DFT results

We ran PBEsol on Nb3Ge2 [P4/mbm] and found that its ρ(300 K) for 8 nm × 8 nm wire is 59.2 μΩ-cm.